| Crystal | Symmetry | System | Theory | Remark | Hole mass (harmonic mean over directions) [m_e] |
|---|---|---|---|---|---|
| La2LuAlO6 | C2/m | -3.6% uniaxial strain along [010] | optB88-vdW | doubtful | 1.279 |
| ZnCdSe2 | P3m1 | - | DFT (PBE) | - | 0.220 |